Computed values

| crystal | symmetry | method | result |
|---|---|---|---|
| TlAg2AlSe4 | I-4 | r²SCAN+rVV10 | average Bader charge of Tl 0.77 e; average Bader charge of Ag 0.34 e; average Bader charge of Al 2.21 e; average Bader charge of Se -0.91 e |
| Sc5Sb2Te2 | Cmce | r2SCAN | average Bader charge of Sc 1.40 e; average Bader charge of Sb -1.85 e; average Bader charge of Te -1.64 e |